r2SCAN+U predicts that bunsenite (nickel oxide) has a DOS effective mass md* of the conduction band of 3.8 m_e, a Nc at 300 K of 1.8e+20 cm⁻³, an energy distance to the next-lowest conduction band with the same spin orientation of 0.67 eV, an effective hole mass of 1.1 m_e, a hole density-of-states effective mass of 4.1 m_e and a VB effective density of states at 300 K of 2e+20 cm⁻³. Experimentally, NiO (Fm-3m) has a hole mass of 6 m_e (rocksalt).
r2SCAN + SOC predicts that hole transport in Ba₆BiP₃ (P2₁/m, monoclinic) (remark: The undoped crystal's own electrons and holes change the coefficient by 10 μV/K or more up to 10¹⁸ per cm³ at 600 K and up to 10¹⁹ at 900 K, and the second set's often at heavier doping and lower temperature too. Those values hang on the gap, and on giving electrons and holes the same relaxation time. r2SCAN usually makes a gap too narrow. HSE06 gives these bands a gap of 0.78 eV) has a S (300 K, doping 1e+18 cm⁻³) of 490 μV/K, a S (300 K, doping 1e+19 cm⁻³) of 295 μV/K and a S (300 K, doping 1e+20 cm⁻³) of 121 μV/K.
OFR2 predicts that a neutral cadmium-site vacancy (VCd) in Be₂CdZn₂Se₅ (R3m, rhombohedral) (40-atom simulation cell, with respect to the elemental phases) (remark: doubtful: it includes the strain energy of another functional's geometry) has a formation energy of 2.43 eV.
DFT (r2SCAN) gives MgAl₆O₁₀ (Cm, monoclinic) a theoretical band gap of 4.50 eV.
r2SCAN and r2SCAN+rVV10 gives CsICl2 (R-3m) a maximum polar LO phonon wavenumber of 294 cm⁻¹.
DFT (r2SCAN) predicts that Zn2GeO4 (R-3) has a softest optical mode frequency at q = 0 (negative if unstable) of 65.11 cm⁻¹.
DFT (r2SCAN) gives BaSrPd2As4 (Amm2) an ε1 at 633 nm of -3.0 and an imaginary permittivity ε″ at 633 nm of 9.4.
DFT (r2SCAN) predicts that a (041) slab of Zr₄N (Cmce, orthorhombic) has a surface formation energy of 1.88 J m-2.